compound  space group  theory  result  experiment
CaMg2Ni9  R-3m, No. 166  r²SCAN  modulus of rigidity (G) 69 GPa; Young's modulus of elasticity 176 GPa  -
TiRh3Ir8  P-3m1, No. 164  r²SCAN  modulus of rigidity (G) 206 GPa; Young's modulus of elasticity 512 GPa  -
Pt7Sn8RuS8  P1, No. 1  r²SCAN  modulus of rigidity (G) 63 GPa; Young's modulus of elasticity 160 GPa  -
Hf3NbGaGe7  Imm2, No. 44  r²SCAN  modulus of rigidity (G) 80 GPa; Young's modulus of elasticity 198 GPa  -
BeAlAsTe  P3m1, No. 156  r²SCAN+rVV10  modulus of rigidity (G) 42 GPa; Young's modulus of elasticity 104 GPa  -
Pb23HgO24  Amm2  r²SCAN+rVV10  modulus of rigidity (G) 16 GPa; Young's modulus of elasticity 41 GPa  -
Ca6Ag2N  P21/c, No. 14  r²SCAN  modulus of rigidity (G) 14.0 GPa; Young's modulus of elasticity 36.6 GPa; Poisson coefficient 0.30; crystallographic density Dx 3.07 g/cm³; bulk modulus 30.8 GPa; universal anisotropic index 0.80  -
YCu3Te3  R-3, No. 148  r²SCAN  modulus of rigidity (G) 15.3 GPa; Young's modulus of elasticity 41.9 GPa; Poisson coefficient 0.37; crystallographic density Dx 6.58 g/cm³; bulk modulus 51.7 GPa; universal anisotropic index 5.8  YCu3Te3 (trigonal, P-3): density = 6.4 g/cm³ (directly measured, not X-ray)
ordered Ta0.75Nb0.25Mo2  Immm, No. 71  r²SCAN  modulus of rigidity (G) 113 GPa; Young's modulus of elasticity 295 GPa; Poisson coefficient 0.30; crystallographic density Dx 11.9 g/cm³; bulk modulus 250 GPa; universal anisotropic index 0.20  -
CaMn8Fe15O32  P-1, No. 2  r²SCAN+U  modulus of rigidity (G) 70 GPa; Young's modulus of elasticity 184 GPa  -
Pd9Ga2Bi  P4/mmm, No. 123  r²SCAN  modulus of rigidity (G) 43.0 GPa; Young's modulus of elasticity 119 GPa; Poisson coefficient 0.38; crystallographic density Dx 11.7 g/cm³; bulk modulus 164 GPa; universal anisotropic index 1.2  -
KTl(HF2)2  I422  r²SCAN  modulus of rigidity (G) 10.3 GPa; Young's modulus of elasticity 27.8 GPa; Poisson coefficient 0.35; crystallographic density Dx 4.62 g/cm³; bulk modulus 31.9 GPa; universal anisotropic index 0.90  -
FeNi9Pt2  P4/mmm  r²SCAN  modulus of rigidity (G) 97.2 GPa; Young's modulus of elasticity 254 GPa; Poisson coefficient 0.31; crystallographic density Dx 11.7 g/cm³; bulk modulus 220 GPa; universal anisotropic index 0.71  -
ScZr3O  Pm-3m, No. 221  r²SCAN+rVV10  modulus of rigidity (G) 64 GPa; Young's modulus of elasticity 164 GPa  -
Hg8Cd3WTe8S4  Cm, No. 8  r²SCAN  modulus of rigidity (G) 11 GPa; Young's modulus of elasticity 31 GPa  -
BaPt4In6  I-42m  r²SCAN  modulus of rigidity (G) 50.4 GPa; Young's modulus of elasticity 129 GPa; Poisson coefficient 0.28; crystallographic density Dx 10.5 g/cm³; bulk modulus 97.8 GPa; universal anisotropic index 0.15  -
Ca3CoN3  Cmcm  r²SCAN  modulus of rigidity (G) 49.3 GPa; Young's modulus of elasticity 126 GPa; Poisson coefficient 0.27; crystallographic density Dx 3.50 g/cm³; bulk modulus 92.5 GPa; universal anisotropic index 0.52  -
GaTi4N3  P63/mmc, No. 194  r²SCAN  modulus of rigidity (G) 158 GPa; Young's modulus of elasticity 381 GPa  -
La4PSe3  Cmmm  r²SCAN+rVV10  modulus of rigidity (G) 40.6 GPa; Young's modulus of elasticity 103 GPa; Poisson coefficient 0.27; crystallographic density Dx 6.10 g/cm³; bulk modulus 75.2 GPa; universal anisotropic index 1.9  -
CaVO2(PO4)  P21/c, No. 14  r²SCAN  modulus of rigidity (G) 39.8 GPa; Young's modulus of elasticity 104 GPa; Poisson coefficient 0.31; crystallographic density Dx 3.41 g/cm³; bulk modulus 88.1 GPa; universal anisotropic index 1.2  -
Rb2SrCeO4  P2/m  r²SCAN  modulus of rigidity (G) 37.7 GPa; Young's modulus of elasticity 95.9 GPa; Poisson coefficient 0.27; crystallographic density Dx 5.12 g/cm³; bulk modulus 69.2 GPa; universal anisotropic index 0.60  -
GePO3F  P21/c, No. 14  r²SCAN+rVV10  modulus of rigidity (G) 20.6 GPa; Young's modulus of elasticity 47.5 GPa; Poisson coefficient 0.16; crystallographic density Dx 3.35 g/cm³; bulk modulus 16.9 GPa; universal anisotropic index 1.9  -
Mo4TcAs4  I4/m, No. 87  r²SCAN+rVV10  modulus of rigidity (G) 83 GPa; Young's modulus of elasticity 214 GPa  -
Mg3Au2In  P4/mmm  r²SCAN  modulus of rigidity (G) 20.3 GPa; Young's modulus of elasticity 55.3 GPa; Poisson coefficient 0.36; crystallographic density Dx 8.36 g/cm³; bulk modulus 65.5 GPa; universal anisotropic index 2.7  -